Calculated properties

Within r2SCAN+rVV10, LaAgSnSe3 in P21/m (calculated at 300 K) is found to have a 50% quantile of the κ_L-weighted phonon frequency distribution for a 100 nm grain size of 34 1/cm and a 90% quantile of the κ_L-weighted phonon frequency distribution for a 100 nm grain size of 117 1/cm. Within r2SCAN+rVV10, the Ni(001)/BeO(10−10) (wurtzite structure) interface is found to have an interfacial separation of 2.05 Å. Within MACE-MPA-0 (machine-learned potential), Mg2Zr2Ga in I4/mmm is found to have a wavenumber of the lowest-lying optical phonon at the Brillouin zone centre (negative if imaginary) of 89.53 1/cm. Within r2SCAN with HSE06 band edges, a Bi antisite on the Al site in rhombohedral BiAlO<sub>3</sub> (in the growth that favours it most) (remark: further charges may be stable) is found to have a charge-state 0 formation energy (E_F at the VB maximum) of 3.39 eV.